| Compound | Method | Remark | Result |
|---|---|---|---|
| dititanium oxide (01-11) [P-3m1]/MgAs4 (100) [P41212] interface, lattice match 2 | r2SCAN+rVV10 | this method failed a lab check: work of separation | W_sep 1.93 J/m2 |
| hafnium diselenide (0001) [P-3m1]/gallium nitride (0001)A [P63mc] interface | r2SCAN+rVV10 | - | W_sep 0.85 J/m2; shortest interatomic distance across the interface 1.88 Å; interface dipole potential step ΔV 0.80 eV |
| Fddd TiSi2(001) on Pmmn CuTe(001) | r2SCAN+rVV10 | - | W_sep 0.95 J/m2; shortest interatomic distance across the interface 2.80 Å; junction contact potential -0.93 eV |
| Ba2PCl (0001) [R-3m]/alumina (01-12) [R-3c] interface, lattice match 2 | r2SCAN+rVV10 | - | W_sep 0.577 J/m2; shortest interatomic distance across the interface 2.34 Å; interface dipole potential step ΔV -0.348 eV |
| LaZn5 (0001) [P6/mmm]/RuAl2 (001) [Fddd] interface | r2SCAN+rVV10 | this method failed a lab check: work of separation | W_sep 3.08 J/m2 |
| Ba3W2O9 (01-12) [R-3c]/Al2Ge2O7 (100) [C2/c] interface | r2SCAN+rVV10 | - | W_sep 0.47 J/m2; shortest interatomic distance across the interface 1.79 Å; interface dipole potential step ΔV -2.35 eV |
| Fm-3m AgBr(110) on Pm-3m BaSnO3(110), fit 3 | r2SCAN+rVV10 | - | W_sep 1.21 J/m2; shortest interatomic distance across the interface 2.14 Å; interface dipole potential step ΔV 0.250 eV |
| palladium monogermanide (101) [Pnma]/strontium (10-10) [P63/mmc] interface | r2SCAN+rVV10 | - | W_sep 2.22 J/m2; shortest interatomic distance across the interface 2.87 Å; junction contact potential 2.25 eV |
| P63/mcm Zr5Si3(10-10) on F-43m CdTe(110) | r2SCAN+rVV10 | this method failed a lab check: work of separation | W_sep 1.88 J/m2 |
| VRh3 (110) [Pm-3m]/sodium pentasulfide (011) [Pnma] interface | r2SCAN+rVV10 | this method failed a lab check: work of separation | W_sep 3.32 J/m2 |
| CsS (101) [Immm]/calcium bromide (010) [Pnnm] interface, lattice match 2 | r2SCAN+rVV10 | - | W_sep 0.0953 J/m2; shortest interatomic distance across the interface 3.85 Å; interface dipole potential step ΔV -0.378 eV |
| niobium diselenide (0001) [P63/mmc]/HfPdSn (110) [F-43m] interface | r2SCAN+rVV10 | this method failed a lab check: work of separation | W_sep 1.78 J/m2 |
| R-3m Bi2Se3(0001) on Pca21 HfO2(100) | r2SCAN+rVV10 | - | W_sep 0.36 J/m2; shortest interatomic distance across the interface 3.02 Å; interface dipole potential step ΔV -0.62 eV |
| KNdTe2 (10-11) [R-3m]/Cu2CdGeTe4 (110) [I-42m] interface | r2SCAN+rVV10 | - | W_sep 0.54 J/m2; shortest interatomic distance across the interface 2.49 Å; interface dipole potential step ΔV -0.89 eV |
| strontium selenide (100) [Fm-3m]/aluminum antimonide (110) [F-43m] interface, lattice match 2 | r2SCAN+rVV10 | - | W_sep 0.327 J/m2; shortest interatomic distance across the interface 2.54 Å; interface dipole potential step ΔV -1.08 eV |
| lead sulfide (100) [Fm-3m]/strontium hydride chloride (001) [P4/nmm] interface, lattice match 2 | r2SCAN+rVV10 | - | W_sep 0.266 J/m2; shortest interatomic distance across the interface 3.28 Å; interface dipole potential step ΔV 0.0491 eV |
| calcium sulfide (100) [Fm-3m]/cadmium telluride (100) [F-43m] interface | r2SCAN+rVV10 | - | W_sep 0.433 J/m2; shortest interatomic distance across the interface 2.60 Å; interface dipole potential step ΔV -1.15 eV |
| zirconium dihydride (101) [I4/mmm]/ScAl3C3 (0001) [P63/mmc] interface, lattice match 2 | r2SCAN+rVV10 | this method failed a lab check: work of separation | W_sep 1.46 J/m2 |
| PaIr3 (100) [Pm-3m]/scandium antimonide (100) [Fm-3m] interface | r2SCAN+rVV10 | - | W_sep 4.31 J/m2; shortest interatomic distance across the interface 2.75 Å; junction contact potential 0.86 eV |
| Pm-3m NbIr3(110) on F-43m BeTe(110) | r2SCAN+rVV10 | this method failed a lab check: work of separation | W_sep 2.65 J/m2 |
| SmSF (001) [P4/nmm]/indium arsenide (100) [F-43m] interface | r2SCAN+rVV10 | - | W_sep 0.315 J/m2; shortest interatomic distance across the interface 2.88 Å; interface dipole potential step ΔV 0.228 eV |
| neodymium monotelluride (100) [Fm-3m]/Mg3Nb6O11 (01-12) [P-3m1] interface | r2SCAN+rVV10 | this method failed a lab check: work of separation | W_sep 1.18 J/m2 |
| terbium nitride (100) [Fm-3m]/potassium fluoride (100) [Fm-3m] interface | r2SCAN+rVV10 | - | W_sep 0.348 J/m2; shortest interatomic distance across the interface 2.50 Å; interface dipole potential step ΔV 1.87 eV |
| magnesium telluride (10-10) [P63mc]/CaPdF6 (11-20) [R-3] interface, lattice match 3 | r2SCAN+rVV10 | - | W_sep 3.59 J/m2; shortest interatomic distance across the interface 1.83 Å; interface dipole potential step ΔV -1.49 eV |
| cobalt aluminide (110) in contact with Co-ended FeSi-structured cobalt monosilicide (111) | r2SCAN+rVV10 | - | W_sep 3.37 J/m2; W_adh (upper limit 2 × metal surface energy) 3.37 J/m2; angle of contact 75 deg; equilibrium interfacial distance d_0 1.65 Å |
| gadolinium titanate (100) [Fd-3m]/calcium sulfate (010) [Cmcm] interface | r2SCAN+rVV10 | - | W_sep 0.92 J/m2; shortest interatomic distance across the interface 2.19 Å; interface dipole potential step ΔV 0.19 eV |
| CuZn (110) in contact with MnP-structured nickel monosilicide (210) | r2SCAN+rVV10 | - | W_sep 2.81 J/m2; W_adh (upper limit 2 × metal surface energy) 2.81 J/m2; angle of contact 42 deg; equilibrium interfacial distance d_0 1.59 Å |
| titanium digermanide (010) [Fddd]/gold(I) iodide (001) [P42/ncm] interface | r2SCAN+rVV10 | this method failed a lab check: work of separation | W_sep 0.31 J/m2 |
| iridium (001) in contact with spinel-structured magnesium aluminate (001) | r2SCAN+rVV10 | this method failed a lab check: a work of adhesion's change between two substrates | W_sep 1.06 J/m2; W_adh (upper limit 2 × metal surface energy) 1.06 J/m2; angle of contact 135 deg |
| tin diselenide (0001) [P-3m1]/RbNdS2 (10-14) [R-3m] interface | r2SCAN+rVV10 | - | W_sep 0.29 J/m2; shortest interatomic distance across the interface 3.41 Å; interface dipole potential step ΔV 0.61 eV |
| silver (111) [Fm-3m]/cadmium bromide (0001) [P63mc] [4H polytype] interface, lattice match 2 | r2SCAN+rVV10 | this method failed a lab check: work of separation | W_sep 0.365 J/m2 |
| indium (101) [I4/mmm]/scandium trialuminide (100) [Pm-3m] interface, lattice match 4 | r2SCAN+rVV10 | - | W_sep 1.61 J/m2; shortest interatomic distance across the interface 2.90 Å; junction contact potential 0.150 eV |